First-principles data

[HSE06] As2Mn2Zn (C2/m): calculated band gap = 1.1 eV